Calculated properties

C4 N1 Na4 P3 [Pmm2]; HSE06; relative energy vs. Fmm2 ordering -9.653 meV per atom